First-principles data

1. glassy B0.3Y0.26Zr0.24Si0.2O1.72: r2SCAN+rVV10 (remark: a learned potential made the glass) high-frequency dielectric constant 3.30, static dielectric constant ε_0 11.7
2. glassy C-B-N-Si (30 at.% B, 19 at.% N and 16 at.% Si, balance C, mass density 2.620 g cm⁻³): r2SCAN+rVV10 (remark: a learned potential made the glass) high-frequency dielectric constant 9.17, static dielectric constant ε_0 14.1
3. glassy silicon lanthanum zirconium oxynitride (La/(Si+La+Zr) = 0.25, Zr/(Si+La+Zr) = 0.23, N/(N+O) = 0.12): r2SCAN+rVV10 (remark: a learned potential made the glass) high-frequency dielectric constant 3.55, static dielectric constant ε_0 13.7
4. amorphous Si81B19 oxynitride with 6% N: r2SCAN+rVV10 (remark: a learned potential made the glass) high-frequency dielectric constant 2.20, static dielectric constant ε_0 3.84
5. glassy La0.5Hf0.36Bi0.14O1.68: r2SCAN+rVV10 (remark: a learned potential made the glass) high-frequency dielectric constant 4.39, static dielectric constant ε_0 24.8
6. glassy S0.49Se0.27Ge0.13Te0.11: r2SCAN+rVV10 (remark: a learned potential made the glass) high-frequency dielectric constant 6.35, static dielectric constant ε_0 8.18
7. glassy Zr0.62Ta0.24Hf0.14O2.12: r2SCAN+rVV10 (remark: a learned potential made the glass) high-frequency dielectric constant 4.65, static dielectric constant ε_0 22.8
8. glassy Ti0.56Ta0.37Lu0.07O2.15: r2SCAN+rVV10 (remark: a learned potential made the glass) high-frequency dielectric constant 4.82, static dielectric constant ε_0 21.6
9. glassy Ti0.57Zr0.23Pb0.2O1.8: r2SCAN+rVV10 (remark: a learned potential made the glass) high-frequency dielectric constant 5.17, static dielectric constant ε_0 27.2
10. glassy Hf0.48Nb0.22La0.2Ti0.1O2.01: r2SCAN+rVV10 (remark: a learned potential made the glass) high-frequency dielectric constant 4.55, static dielectric constant ε_0 23.9
11. glassy InZnOx (In:Zn = 52:48): r2SCAN+rVV10 (remark: a learned potential made the glass) high-frequency dielectric constant 4.54, static dielectric constant ε_0 14.8
12. glassy Zr0.75Ba0.25O1.75: r2SCAN+rVV10 (remark: a learned potential made the glass) high-frequency dielectric constant 4.19, static dielectric constant ε_0 21.9
13. glassy As0.45Se0.38S0.17: r2SCAN+rVV10 (remark: a learned potential made the glass) high-frequency dielectric constant 7.98, static dielectric constant ε_0 10.7
14. glassy silicon-carbon-nitrogen-hydrogen (17 at.% Si, 15 at.% C, 18 at.% N and 50 at.% H, mass density 1.943 g cm⁻³): r2SCAN+rVV10 (remark: a learned potential made the glass) high-frequency dielectric constant 3.44, static dielectric constant ε_0 5.46
15. amorphous Si60La26Al14 oxide: r2SCAN+rVV10 (remark: a learned potential made the glass) high-frequency dielectric constant 2.81, static dielectric constant ε_0 9.13
16. glassy Zr0.58Al0.37Ti0.05O1.81: r2SCAN+rVV10 (remark: a learned potential made the glass) high-frequency dielectric constant 4.12, static dielectric constant ε_0 20.5